[r2SCAN meta-GGA] CuAu₂AgIn [#156]: unit cell volume = 93.58 Å³, number of atoms in the cell = 5